Calculated properties

monoclinic BiPaSe4 [P2/m] was studied in HSE06, where its theoretical Eg (monolayer) equals 2.16 eV.

orthorhombic Ag4Au3Ge [Immm] was studied in r2SCAN, where its interband imaginary permittivity ε″ at 0.5 eV equals 51, its interband imaginary permittivity ε″ at 0.75 eV equals 43, its interband imaginary permittivity ε″ at 1 eV equals 47, its interband imaginary permittivity ε″ at 1.25 eV equals 33, its interband imaginary permittivity ε″ at 1.5 eV equals 22 and its interband imaginary permittivity ε″ at 2 eV equals 13.

Hf2PdAl3 [R-3m] was studied in rev-vdW-DF2, where its incompressibility equals 135 GPa.

Within r2SCAN, the (110) face of cubic Fe2NiGa [F-43m] (top layer Fe2NiGa, then Fe2NiGa) is found to have an atom-projected moment m of the Fe atoms closest to the surface of 2.94 Bohr magnetons and an atom-projected moment m of the Ni atoms closest to the surface of 0.48 Bohr magnetons.

Hf3ZrC4 [Pm-3m] was studied in r2SCAN, where its unscreened free-electron (Drude) plasma energy equals 3.33 eV, its lowest plasmon energy equals 16.42 eV, its solar absorptivity of the opaque material equals 52 %, its visible transmittance T_vis at a film thickness of 10 nm equals 33 % and its ⟨ε2^inter⟩ (800–2500 nm) equals 24.

triclinic Sr12Ti8O27 [P-1] was studied in r2SCAN+U, where its net spin moment equals 0.00 μB/atom.

Within HSE06, rhombohedral FePb3SeTe3 [R3m] (remark: not the ground state) is found to have a net spin moment of 0.50 μB/atom.

Within PBEsol, tetragonal SrNiSn2Ge [I4mm] is found to have a volume of 22.1 Å^3/atom.

Within r2SCAN, the (121) surface of Ba2La2O5 [Pnma] is found to have an E_surf of 0.75 J m⁻².

triclinic Ra2CuV2F12 [P1] was studied in r2SCAN+U, where its volume equals 14.2 Å^3/atom.

Sc3NbCo4 [I4/mmm] was studied in r2SCAN with spin–orbit coupling, where its magnetic polarization J (spin only) equals 0.23 T.

LaCu3Zn2 [Cmcm] was studied in r2SCAN, where its average Bader volume per La atom equals 23.0 Å3, its average Bader volume per Cu atom equals 16.1 Å3 and its average Bader volume per Zn atom equals 14.8 Å3.